BaBPF10 (P-62m) / DFT-PBE / volume of the conventional unit cell (Z = 3) 605.6 Å³